First-principles data

Pb₂Te₃Zn (space group No. 164) was studied in PBE, where its volume of the conventional unit cell (Z = 1) equals 188.1 Å³ and its volume per atom equals 31.36 Å³.
TaCoNi2 (space group Cmcm) was studied in r²SCAN, where its volume of the conventional unit cell equals 191.0 Å³ and its number of atoms in the cell equals 16.